DFT results

We ran HSE12s on BaYRe4P4 (P4/mmm) (pressurized to 3 GPa) and found that its bulk modulus is 137 GPa.